Computed values

Compound	Space group	Theory	Remark	Result
Pd8Ga	I4/mmm	DFT-PBEsol	-	conventional cell volume (18 atoms) 259.7 Å³
PbBi2S4	Pnma	BEEF-vdW	it relaxed far from the starting structure	conventional cell volume 765.2 Å³; number of atoms in the cell 28; volume per atom 27.33 Å³
Ir3Ga3Ge4	Im-3m	DFT-r2SCAN	-	conventional cell volume (40 atoms) 662.4 Å³
RhIr	P-3m1	MACE-MPA-0 (machine-learned potential)	-	conventional cell volume 57.07 Å³; number of atoms in the cell 4; volume per atom 14.27 Å³
RbAuI3	C2/m	PET-OMat-S+D3(BJ) (machine-learned potential)	-	conventional cell volume 794.1 Å³; number of atoms in the cell 20
Pb2(VO)3(SeO3)5	Pnma	RPBE	it relaxed far from the starting structure	conventional cell volume (112 atoms) 1913 Å³
Nb4Mn	I4/m	DFT-HSE06	-	conventional cell volume (10 atoms) 164.7 Å³; volume per atom 16.47 Å³
Al4SbAs3	P-43m	DFT-r2SCAN	-	conventional cell volume 195.5 Å³; number of formula units Z 1
HfZrO2	P-6	DFT-r2SCAN	-	conventional cell volume 151.9 Å³; number of atoms in the cell 12
Mo3Si2	P4/mbm	DFT-r2SCAN	-	conventional cell volume (Z = 2) 142.3 Å³; volume per atom 14.23 Å³
GaAl2As2Sb	Imm2	DFT-PBEsol	-	conventional cell volume (Z = 2) 297.1 Å³
CaCo2H6	Pmma	DFT-r2SCAN	-	conventional cell volume (Z = 2) 146.2 Å³
Fe5Pd5Pt2	C2/m	DFT-r2SCAN	-	conventional cell volume 339.1 Å³; number of atoms in the cell 24; volume per atom 14.13 Å³
ScCl3	Pmmn	vdW-DF	-	conventional cell volume 209.6 Å³; number of formula units Z 2; volume per atom 26.20 Å³
zincblende AlP	F-43m	PET-MAD-S 1.6 (machine-learned potential)	-	conventional cell volume (Z = 4) 164.2 Å³; volume per atom 20.53 Å³
Ti2Pt2Ni2InAl	P-4m2	DFT-r2SCAN	-	conventional cell volume 117.3 Å³; number of formula units Z 1